Calculated properties

[SevenNet-0 (machine-learned potential)] orthorhombic titanium iridium oxide TiIrO4 (space group Cmmm): volume of the unit cell (12 atoms) = 131.5 Å³, volume per atom = 10.96 Å³
[r2SCAN+U] triclinic RhMo7(P2O7)8 (space group P-1): volume of the conventional unit cell (80 atoms) = 1026 Å³, volume per atom = 12.83 Å³